- Tl$_2$Be$_3$S$_4$ (C222, #21): r2SCAN+rVV10 cell volume (18 atoms) 339.7 Å³
- Pd7Ge2Si2 (P3m1): SevenNet-l3i5 (machine-learned potential) unit cell volume 175.9 Å³, number of formula units Z 1, volume per atom 15.99 Å³